r2SCAN+SOC gives Rb$_{2}$BeGeO$_{4}$ (space group No. 70) a valence-band spin-splitting energy of 0.00 meV, a VB spin-splitting coefficient α of 0.00 eV Å, an energy separation of the spin-split conduction bands of 0.00 meV and a spin-splitting coefficient α for conduction electrons of 0.00 eV Å.

r2SCAN+SOC predicts that BaAl$_{4}$As$_{2}$O$_{12}$ (space group No. 87) has a valence-band spin-splitting energy of 0.00 meV, a VB spin-splitting coefficient α of 0.00 eV Å, an energy separation of the spin-split conduction bands of 0.00 meV and a spin-splitting coefficient α for conduction electrons of 0.00 eV Å.

r2SCAN+SOC gives RhBO$_{3}$ (space group No. 167) a valence-band spin-splitting energy of 0.00 meV, a VB spin-splitting coefficient α of 0.00 eV Å, an energy separation of the spin-split conduction bands of 0.00 meV and a spin-splitting coefficient α for conduction electrons of 0.00 eV Å.

r2SCAN+SOC predicts that RbSnH (space group P21/m) has a valence-band spin-splitting energy of 0.00 meV, a VB spin-splitting coefficient α of 0.00 eV Å, an energy separation of the spin-split conduction bands of 0.00 meV and a spin-splitting coefficient α for conduction electrons of 0.00 eV Å.